Simulation summary

Task: estimate the HSE06 with spin–orbit coupling result for holes in La2Sn2O7 [Fd-3m].
Answer: Seebeck coefficient at 900 K (doping 1e+18 per cm³) 799 μV/K, Seebeck coefficient at 900 K (doping 1e+19 per cm³) 601 μV/K, Seebeck coefficient at 900 K (doping 1e+20 per cm³) 402 μV/K and Seebeck coefficient at 900 K (doping 1e+21 per cm³) 206 μV/K

Task: estimate the r2SCAN with spin–orbit coupling result for n-type conduction in SrAg<sub>2</sub>SnSe<sub>4</sub> [I222, no. 23] (remark: The undoped crystal's own electrons and holes change the coefficient by 10 μV/K or more up to 10¹⁹ per cm³ at 600 K and up to 10¹⁹ at 900 K, and the second set's often at heavier doping and lower temperature too. Those values hang on the gap, and on giving electrons and holes the same relaxation time. r2SCAN usually makes a gap too narrow. HSE06 gives these bands a gap of 0.62 eV).
Answer: Seebeck coefficient at 900 K (doping 1e+18 per cm³) -7 μV/K, Seebeck coefficient at 900 K (doping 1e+19 per cm³) -122 μV/K, Seebeck coefficient at 900 K (doping 1e+20 per cm³) -166 μV/K and Seebeck coefficient at 900 K (doping 1e+21 per cm³) -96 μV/K

Task: estimate the HSE06 with spin–orbit coupling result for p-type conduction in BaAl<sub>2</sub>(P<sub>2</sub>O<sub>7</sub>)<sub>2</sub> [P-1, no. 2].
Answer: Seebeck coefficient at 900 K (doping 1e+18 per cm³) 809 μV/K, Seebeck coefficient at 900 K (doping 1e+19 per cm³) 611 μV/K, Seebeck coefficient at 900 K (doping 1e+20 per cm³) 412 μV/K and Seebeck coefficient at 900 K (doping 1e+21 per cm³) 213 μV/K

Q: What does HSE06 with spin–orbit coupling give for n-type conduction in RbCd(CO<sub>3</sub>)F [P-6c2, no. 188]?
A: The Seebeck coefficient at 900 K (doping 1e+18 per cm³) is -562 μV/K, the Seebeck coefficient at 900 K (doping 1e+19 per cm³) is -365 μV/K and the Seebeck coefficient at 900 K (doping 1e+20 per cm³) is -180 μV/K.

Q: What does HSE06 with spin–orbit coupling give for electrons in Sr2SnO4 [P42/ncm]?
A: The Seebeck coefficient at 900 K (doping 1e+18 per cm³) is -516 μV/K, the Seebeck coefficient at 900 K (doping 1e+19 per cm³) is -320 μV/K and the Seebeck coefficient at 900 K (doping 1e+20 per cm³) is -142 μV/K.

Task: estimate the r2SCAN with spin–orbit coupling result for n-type conduction in Ba<sub>2</sub>ZnMoO<sub>6</sub> [Fm-3m, no. 225].
Answer: Seebeck coefficient at 900 K (doping 1e+18 per cm³) -785 μV/K, Seebeck coefficient at 900 K (doping 1e+19 per cm³) -587 μV/K, Seebeck coefficient at 900 K (doping 1e+20 per cm³) -389 μV/K and Seebeck coefficient at 900 K (doping 1e+21 per cm³) -194 μV/K

Q: What does r2SCAN with spin–orbit coupling give for n-type conduction in Li<sub>2</sub>B<sub>4</sub>O<sub>7</sub> [I4<sub>1</sub>cd, no. 110]?
A: The Seebeck coefficient at 900 K (doping 1e+18 per cm³) is -587 μV/K, the Seebeck coefficient at 900 K (doping 1e+19 per cm³) is -390 μV/K, the Seebeck coefficient at 900 K (doping 1e+20 per cm³) is -201 μV/K and the Seebeck coefficient at 900 K (doping 1e+21 per cm³) is -55 μV/K.

Q: What does HSE06 with spin–orbit coupling give for p-type conduction in Li<sub>2</sub>TeO<sub>3</sub> [C2/c, no. 15]?
A: The Seebeck coefficient at 900 K (doping 1e+18 per cm³) is 798 μV/K, the Seebeck coefficient at 900 K (doping 1e+19 per cm³) is 600 μV/K, the Seebeck coefficient at 900 K (doping 1e+20 per cm³) is 401 μV/K and the Seebeck coefficient at 900 K (doping 1e+21 per cm³) is 201 μV/K.

Q: What does HSE06 with spin–orbit coupling give for n-type conduction in rhombohedral GaF<sub>3</sub>?
A: The Seebeck coefficient at 900 K (doping 1e+18 per cm³) is -547 μV/K, the Seebeck coefficient at 900 K (doping 1e+19 per cm³) is -350 μV/K and the Seebeck coefficient at 900 K (doping 1e+20 per cm³) is -166 μV/K.